- SrC2 (space group Cmce): r2SCAN+rVV10 net magnetic moment 0.00 μB per formula unit
- orthorhombic TiW₅ (space group Cmmm): r2SCAN+D4 net magnetic moment 0.00 μB per formula unit
- tetragonal CaIr₂Ge₂ (space group I4/mmm): r2SCAN meta-GGA net magnetic moment 0.00 μB per formula unit
- tetragonal Cr₂FePt₉ (space group P4/mmm): BEEF-vdW net magnetic moment 10.42 μB per formula unit
- LuCd3 (space group Cmcm): r2SCAN meta-GGA net magnetic moment 0.00 μB per formula unit
- tetragonal Mn₅Fe₂Ni₃ (space group P4/mmm): optB88-vdW (remark: another spin order may be lower) net magnetic moment 18.87 μB per formula unit
- trigonal Ba₂NiC₂ (space group P3̄m1): r2SCAN meta-GGA net magnetic moment 1.2 μB per formula unit
- Ba5Bi2O2 (space group P4/mmm): r2SCAN+rVV10 net magnetic moment 0.00 μB per formula unit
- BiVCl6 (space group R-3): LDA+U (remark: another spin order may be lower) net magnetic moment 2.0 μB per formula unit
- orthorhombic BiCoS₃ (space group Pnma): r2SCAN+rVV10 net magnetic moment 0.00 μB per formula unit
- tetragonal FeRh₅Pt₄ (space group P4/mmm): vdW-DF-cx (remark: not the ground state) net magnetic moment 2.24 μB per formula unit
- tetragonal Sr₂Cu₂NiO₂Se₂ (space group I4/mmm): r2SCAN+rVV10 (remark: another spin order may be lower) net magnetic moment 1.04 μB per formula unit
- cubic Y₄Ir₃ (space group I4̄3d): r2SCAN meta-GGA net magnetic moment 0.00 μB per formula unit
- uvarovite garnet Ca₃Cr₂Si₃O₁₂: r2SCAN+U net magnetic moment 0.00 μB per formula unit
- trigonal AlSbO₃ (space group P3̄1m): r2SCAN+rVV10 net magnetic moment 0.00 μB per formula unit
- Sc5Hf5Ge6 (space group Amm2): r2SCAN meta-GGA net magnetic moment 0.00 μB per formula unit